First-principles data

According to r²SCAN+rVV10, Rh(001)/Li3PO4(110) (remark: this method failed a lab check: a work of adhesion's change between two substrates) has an interfacial cleavage energy of 0.62 J/m², a work of adhesion (capped at twice the metal surface energy) of 0.62 J/m² and a contact angle of 143 deg.
According to r²SCAN+rVV10, Fddd Sc2Se3(001) on P-3m1 SnS2(0001) has a work of separation (WoS) of 0.29 J/m², a minimum interfacial distance of 3.01 angstrom and an interface dipole Δ of -0.03 eV.
According to r²SCAN+rVV10, an α-Pt2Si(112)/cubic ScAuSn(110) stack (remark: this method failed a lab check: work of separation) has a work of separation (WoS) of 2.65 J/m².
According to r²SCAN+rVV10, a hexagonal Hf(0001)/hexagonal YCu5(0001) stack has a work of separation (WoS) of 3.64 J/m², a minimum interfacial distance of 2.52 angstrom and a work function difference (Hf minus YCu5) of -0.134 eV.
At the r²SCAN+rVV10 level, Fm-3m BaF2(110) on F-43m InP(100), fit 4 shows a work of separation (WoS) of 0.408 J/m², a minimum interfacial distance of 2.26 angstrom and an interface dipole Δ of -1.76 eV.
At the r²SCAN+rVV10 level, P42/mnm MgF2(100) on Fm-3m CaF2(110) shows a work of separation (WoS) of 0.597 J/m², a minimum interfacial distance of 1.95 angstrom and an interface dipole Δ of 3.15 eV.
According to r²SCAN+rVV10, C2/c Ta2O5(100) on P-3m1 CaMg2Bi2(0001) has a work of separation (WoS) of 0.78 J/m² and a minimum interfacial distance of 2.03 angstrom.
According to r²SCAN+rVV10, a cubic NaBr(110)/tetragonal K2PdCl4(201) stack has a work of separation (WoS) of 0.233 J/m², a minimum interfacial distance of 2.77 angstrom and an interface dipole Δ of 0.176 eV.
According to r²SCAN+rVV10, Fm-3m K2PdCl6(110) on Fd-3m Ge(110), fit 2 has a work of separation (WoS) of 1.28 J/m², a minimum interfacial distance of 2.25 angstrom and an interface dipole Δ of 1.36 eV.